Computed values

Y2WMoGe2C (Cm), uniaxial [001] strain of -3%; GGA-PBEsol (remark: doubtful: the average over energy may be far from the value at the Fermi level itself, and can even change the other way); density of states within about 0.2 eV of the Fermi level: 0.276 states/eV per atom
SrAu2GaAl (I-4m2), lattice fixed to that of SrPt2GaAl; r²SCAN+rVV10; density of states within about 0.2 eV of the Fermi level: 0.452 states/eV per atom
SrRuIrO6 (P312); PBEsol+SOC; density of states within about 0.2 eV of the Fermi level: 0.478 states/eV per atom; largest spin moment on one atom: 0.723 μB; largest orbital moment on one atom, in size: 0.030 μB
Ba2Zn (I4/mcm), (101) surface, 5.5 Å film; r²SCAN; density of states within about 0.2 eV of the Fermi level: 1.616 states/eV per atom
Au2Al (P6_3/mmc); HSE; density of states within about 0.2 eV of the Fermi level: 0.179 states/eV per atom
ZrTi2CuN (P4/mmm); mBEEF; density of states within about 0.2 eV of the Fermi level: 0.714 states/eV per atom
Fe2CoAl2Ga2 (Fmmm); LAK; density of states within about 0.2 eV of the Fermi level: 0.366 states/eV per atom
VCo2NiSi5 (P3m1), (11-20) surface, 3.8 Å film; r²SCAN+rVV10; density of states within about 0.2 eV of the Fermi level: 0.614 states/eV per atom
Cu3AsSe4 (P-43m), under 1 GPa pressure; LDA; density of states within about 0.2 eV of the Fermi level: 0.391 states/eV per atom
Nb2Cu (P6_3/mmc), under 5 GPa pressure; WC; density of states within about 0.2 eV of the Fermi level: 0.896 states/eV per atom
Hf5NbIn2 (I4/mmm); HSE; density of states within about 0.2 eV of the Fermi level: 0.491 states/eV per atom
LaNi2As2 (I4/mmm), (001)-plane biaxial strain: -1.5%; SCAN; density of states within about 0.2 eV of the Fermi level: 0.549 states/eV per atom
ScAgGa (P-6m2); GGA-PBEsol; density of states within about 0.2 eV of the Fermi level: 0.712 states/eV per atom; mean Fermi velocity: 4.306 10⁵ m/s; shear modulus (Hill average): 51.11 GPa; Young's modulus (Hill average): 130.2 GPa; elastic constant C11: 198.1 GPa; elastic constant C12: 76.60 GPa
Ba2PtIrSb2 (P-6m2); HSEsol; density of states within about 0.2 eV of the Fermi level: 0.602 states/eV per atom
TaNi6Cu (P-6m2); WC; density of states within about 0.2 eV of the Fermi level: 0.983 states/eV per atom
Sc2SbTe (R3m); PBEsol+SOC; density of states within about 0.2 eV of the Fermi level: 0.692 states/eV per atom; mean Fermi velocity: 2.857 10⁵ m/s